Calculated properties

monoclinic Sn<sub>2</sub>SiGe<sub>3</sub> [Cm] was studied in PET-MAD-S 1.6 (machine-learned potential), where its unit cell volume equals 314.6 Å³ and its number of atoms in the cell equals 12. tetragonal Ba<sub>4</sub>AgGa<sub>5</sub>Se<sub>12</sub> [P-4] was studied in hybrid DFT (HSE06), where its unit cell volume (Z = 2) equals 1260 Å³ and its volume per atom equals 28.64 Å³. Within optB88-vdW, rhombohedral Ca<sub>2</sub>Pt<sub>3</sub>Cu [R-3m] is found to have a unit cell volume (hexagonal axes, 18 atoms) of 333.5 Å³. Within PET-OMAD-S (machine-learned potential), body-centered tetragonal Ga is found to have a cell volume V of 35.32 Å³, a number of atoms in the cell of 2 and a volume per atom of 17.66 Å³. cubic Co<sub>4</sub>Hf<sub>3</sub>Ga [Im-3m] was studied in HSE12, where its unit cell volume equals 251.4 Å³ and its number of atoms in the cell equals 16. Within vdW-DF3-opt2, monoclinic Nb<sub>2</sub>Mo<sub>2</sub>CN<sub>3</sub> [P2/m] is found to have a unit cell volume (Z = 1) of 82.62 Å³. Within DFT-PBEsol, simple cubic Bi is found to have a cell volume of 33.48 Å³ and a number of atoms in the cell of 1. tetragonal PtRu<sub>2</sub> [I4/mmm] was studied in MACE-MPA-0 (machine-learned potential), where its unit cell volume equals 87.43 Å³ and its number of atoms in the cell equals 6.